We ran r2SCAN on cubic BN and found that its volume of the conventional unit cell (8 atoms) is 47.04 Å³. When InAl$_4$N$_5$ (indium aluminum nitride) (Cmc2$_1$, orthorhombic) is calculated with r2SCAN, the volume of the conventional unit cell is 451.2 Å³ and the number of formula units Z is 4. We ran rVV10 on InSe2 (C2/m) and found that its volume of the conventional unit cell (12 atoms) is 326.2 Å³. When Hf$_2$Co intermetallic (I4/mcm, tetragonal) is calculated with PBEsol, the volume of the conventional unit cell (12 atoms) is 208.0 Å³. We ran PBE on PtMnSi (platinum manganese silicide) (F$\bar{4}$3m, cubic) and found that its volume of the conventional unit cell is 195.9 Å³ and its number of atoms in the cell is 12. When Hg$_2$Zn$_2$SSe$_3$ (P3m1, trigonal) is calculated with HSE06, the volume of the conventional unit cell is 203.1 Å³ and the number of atoms in the cell is 8. We ran PBEsol on ScZrCu$_4$Ga$_2$ intermetallic (P$\bar{6}$m2, hexagonal) and found that its volume of the conventional unit cell (8 atoms) is 118.8 Å³ and its volume per atom is 14.85 Å³. We ran LDA on CdLi$_2$GeS$_2$Se$_2$ (C2, monoclinic) and found that its volume of the conventional unit cell is 344.2 Å³, its number of atoms in the cell is 16 and its volume per atom is 21.51 Å³. We ran vdW-DF2 on Mo$_3$Cu intermetallic (Pm$\bar{3}$m, cubic) and found that its volume of the conventional unit cell (4 atoms) is 63.26 Å³. When HfCd$_2$ intermetallic (P6$_3$/mmc, hexagonal) is calculated with PBEsol, the volume of the conventional unit cell (Z = 4) is 241.7 Å³ and the volume per atom is 20.15 Å³. When GaAlO$_3$ (gallium aluminum oxide) (R3m, rhombohedral) is calculated with r2SCAN+D3(BJ), the volume of the conventional unit cell (hexagonal axes) is 149.3 Å³ and the number of formula units Z is 3. We ran AM05 on TlF (thallium fluoride) (Fm$\bar{3}$m, cubic) and found that its volume of the conventional unit cell is 174.5 Å³ and its number of atoms in the cell is 8. When Ni$_4$Al$_3$Ge (nickel aluminum germanide) (Im$\bar{3}$m, cubic) is calculated with LDA, the volume of the conventional unit cell (16 atoms) is 182.6 Å³. We ran PET-OMAD-S (machine-learned potential) on rock-salt NbC and found that its volume of the conventional unit cell is 88.24 Å³, its number of atoms in the cell is 8 and its volume per atom is 11.03 Å³. We ran PET-OMat-S (machine-learned potential) on Hf3B2N (P-3m1) and found that its volume of the conventional unit cell is 79.39 Å³ and its number of atoms in the cell is 6. When rock-salt ZnO (Fm-3m) is calculated with PBEsol, the volume of the conventional unit cell (Z = 4) is 77.60 Å³. We ran HSE06 on MnBiAgTeO$_6$ (P2$_1$, monoclinic) and found that its volume of the conventional unit cell (20 atoms) is 256.0 Å³ and its volume per atom is 12.80 Å³. We ran AM05 on Yb$_2$Ti$_2$O$_7$ (ytterbium titanium oxide) (Fd$\bar{3}$m, cubic) and found that its volume of the conventional unit cell is 1003 Å³ and its number of formula units Z is 8. We ran PET-MAD-S 1.6 (machine-learned potential) on SnMg$_3$SSe$_3$ (Cm, monoclinic) and found that its volume of the conventional unit cell (Z = 2) is 345.8 Å³ and its volume per atom is 21.61 Å³. When Na10Ba2O7 (P-3m1) is calculated with r2SCAN, the volume of the conventional unit cell (Z = 1) is 293.0 Å³. We ran r2SCAN+rVV10 on MgMo$_4$B$_4$ (magnesium molybdenum boride) (P$\bar{4}$m2, tetragonal) and found that its volume of the conventional unit cell (18 atoms) is 202.9 Å³. When ordered Hg$_{0.6}$Cd$_{0.4}$S (R3m, rhombohedral) is calculated with r2SCAN+rVV10, the volume of the conventional unit cell (hexagonal axes) is 712.7 Å³, the number of atoms in the cell is 30 and the volume per atom is 23.76 Å³. When WPd$_3$Cu$_2$ intermetallic (P4/mmm, tetragonal) is calculated with rVV10, the volume of the conventional unit cell (Z = 1) is 87.71 Å³ and the volume per atom is 14.62 Å³. When IrCu$_3$ intermetallic (Fm$\bar{3}$m, cubic) is calculated with PET-OMat-S (machine-learned potential), the volume of the conventional unit cell is 202.7 Å³, the number of atoms in the cell is 16 and the volume per atom is 12.67 Å³. We ran r2SCAN+rVV10 on Rb2NaSbCl6 (Fm-3m) and found that its volume of the conventional unit cell (40 atoms) is 1184 Å³. When ordered In$_{0.8}$Al$_{0.2}$P (I$\bar{4}$m2, tetragonal) is calculated with r2SCAN, the volume of the conventional unit cell is 492.2 Å³ and the number of atoms in the cell is 20. We ran HSE06 on K$_5$CsH$_4$F$_2$ (C2/m, monoclinic) and found that its volume of the conventional unit cell (24 atoms) is 548.9 Å³ and its volume per atom is 22.87 Å³. We ran LAK on GaPbBi$_2$ intermetallic (Fm$\bar{3}$m, cubic) and found that its volume of the conventional unit cell (Z = 4) is 519.0 Å³. We ran PET-MAD-S 1.6 (machine-learned potential) on SrCuPb intermetallic (P6$_3$/mmc, hexagonal) and found that its volume of the conventional unit cell (Z = 2) is 165.7 Å³. When Mn2PI (R-3m) is calculated with PBE, the volume of the conventional unit cell (hexagonal axes) is 242.7 Å³, the number of atoms in the cell is 12 and the volume per atom is 20.22 Å³. We ran r2SCAN on fluorapatite (Ca$_5$P$_3$O$_{12}$F) and found that its volume of the conventional unit cell (42 atoms) is 521.6 Å³. We ran PBE+U on Na6TiMn2F18 (P-3m1) and found that its volume of the conventional unit cell (27 atoms) is 373.7 Å³ and its volume per atom is 13.84 Å³.